Simulation summary

Eu6HIn2N [#225] / r²SCAN+rVV10 / nearest neighbours (Eu–N) 2.45 Å / nearest neighbours (Eu–H) 2.61 Å / nearest neighbours (Eu–In) 3.58 Å